La₃CuSiSe₇ (P6₃), migration of the Cu interstitial, ion charge: 1, path: the easiest; HSE06 on a learned potential's paths; migration barrier 0.26 eV
RhTe(101̄0) (P6₃/mmc)/Sr₂In₂O₅(100) (Ima2) interface; r2SCAN+rVV10 with HSE06 band edges (remark: this method failed a lab check: a barrier's change between two metals on one substrate); electron barrier 0.13 eV; hole barrier 2.17 eV
Hf₄TiS₅Se₅ (P3m1), +2% biaxial (0001) strain at constant perpendicular cell length; r2SCANh; calculated smallest direct gap 0.962 eV
Mn2CrGa (P4/mmm); r²SCAN; quadrupole coupling size (Cr) 2.10 MHz; highest NQR line (Cr) 1.05 MHz; field gradient Vzz (Ga) -3.82 ×10²¹ V/m²; field gradient's asymmetry (Ga) 0.00; quadrupole coupling size (Ga) 15.8 MHz; highest NQR line (Ga) 7.90 MHz